DFT results

| formula | symmetry | method | remark | result |
|---|---|---|---|---|
| TaRu3 | Pm-3m, cubic | DFT-r2SCAN | - | total spin moment 0.00 μB per formula unit |
| Ce2RuFeSi2 | P-4m2, tetragonal | DFT-PBEsol | another spin order may be lower | total spin moment per formula unit 0.56 μB |